First-principles data

When BaO4SiSr (space group P212121) is calculated with r²SCAN+U ΔSCF, scaled to measurement, the estimated energy of Ce³⁺'s lowest 4f-5d absorption is 3.55 eV.